DFT results

DFT-LDA run on GaTlSSe (P63mc), (0001) biaxial strain, ε = +3.6% finished: lowest optical phonon at the zone centre (negative if imaginary) = 19.53 cm⁻¹
r2SCAN meta-GGA run on BiCu3 (Pm-3m) finished: wavelength (dip in reflectance) = 720 nm, reflectance (dip in reflectance) = 55 %
HSE06 hybrid DFT run on AuAgIr2Lu4C2 (I4/mmm) finished: volume = 18.3 Å³/atom
r2SCAN+rVV10 run on Fm-3m Au(100) on R-3m RbLaS2(10-14), fit 3 (remark: this method failed a lab check: work of separation) finished: work of separation = 0.970 J/m²
r2SCAN meta-GGA run on SnGaHf4N2 (11-20) (P-6m2), 6.4 Å thin film finished: mean distance to the nearest neighbour = 2.300 Å, distance between the film's outermost nuclei = 5.550 Å, shortest distance between two atoms = 2.078 Å
optB88-vdW+SOC run on AlRuMn (P4/nmm), keeping the MnFeAl lattice finished: density of states within about 0.2 eV of the Fermi level = 0.974 states/eV per atom
r2SCAN meta-GGA run on Pd9YCa2 (P4/mmm) finished: shear modulus = 38.8 GPa, Young's modulus = 105 GPa, Poisson ratio = 0.35, density = 9.10 g/cm³, hydrostatic bulk modulus = 117 GPa, universal anisotropy index = 1.4
r2SCAN + spin-orbit coupling run on SbAsSe3 (P21/m), electrons (remark: The undoped crystal's own electrons and holes change the coefficient by 10 μV/K or more up to 10¹⁹ per cm³ at 600 K and up to 10²⁰ at 900 K, and the second set's often at heavier doping and lower temperature too. Those values hang on the gap, and on giving electrons and holes the same relaxation time. r2SCAN usually makes a gap too narrow. HSE06 gives these bands a gap of 0.54 eV) finished: Seebeck coefficient at 300 K (doping 1e+18 per cm³) = -371 μV/K, Seebeck coefficient at 300 K (doping 1e+19 per cm³) = -194 μV/K, Seebeck coefficient at 300 K (doping 1e+20 per cm³) = -114 μV/K, Seebeck coefficient at 300 K (doping 1e+21 per cm³) = -64 μV/K
r2SCAN+rVV10 with HSE06 band edges run on rhombohedral tungsten(IV) sulfide, interstitial H atom, in the growth regime where the defect forms most readily finished: formation energy with Fermi level in mid gap = 2.29 eV
r2SCAN meta-GGA run on Cr3CoB3 (Cmcm) finished: log moment slope with log volume = 6.84, hydrostatic bulk modulus = 215 GPa
r2SCAN meta-GGA run on Hf13S24 (P-1) finished: states at the Fermi level = 0.30 per eV per atom
r2SCAN meta-GGA run on Fe3B2 (1 1 0) (P4/mbm), terminated by B over Fe2B2 finished: work function = 5.27 eV